crystal; space group; theory; threshold energy for direct absorption of 1 per micrometer [eV]; calculated E_onset − Eg [eV]; threshold energy for direct absorption of 10 per micrometer [eV]; direct optical absorption coefficient α at λ = 589 nm [per μm]; ideal PCE at 0.5 μm absorber thickness (direct transitions only) [%]
monoclinic C11H10N2O2; Cc; r2SCAN+rVV10 shifted to the HSE06 gap; 4.24; 0.06; 5.17; 0.00; 0.0
orthorhombic Rb3AgF4; Pmn21; r2SCAN shifted to the HSE06 gap; 5.08; 0.81; 6.53; 0.00; 0.0
rhombohedral Sc6PuO12; R-3; r2SCAN shifted to the HSE06 gap; 2.89; 0.09; 4.59; 0.00; 2.1
triclinic C6H10N3O6PZn; P-1; r2SCAN+rVV10 shifted to the HSE06 gap; 6.01; 0.01; 6.03; 0.00; 0.0
orthorhombic CaLaGa3O7; Cmm2; r2SCAN shifted to the HSE06 gap; 5.07; 0.05; 5.84; 0.00; 0.0
monoclinic C8H24Cl2N2O; C2/c; r2SCAN+rVV10 shifted to the HSE06 gap; 6.99; 0.08; 7.40; 0.00; 0.0
monoclinic PbAl2Cl8; C2/c; r2SCAN+rVV10 shifted to the HSE06 gap; 5.39; 0.06; 5.73; 0.00; 0.0
triclinic La7Ta3W4O30; P-1; r2SCAN shifted to the HSE06 gap; 4.96; 0.04; 5.34; 0.00; 0.0